Calculated properties

According to r2SCAN+rVV10, TlAuSe in Cmcm has a volume of 28.1 Å³/atom.
According to r2SCAN+SOC, TiGa₂ in I4/mmm has a volume of 16.0 Å³/atom.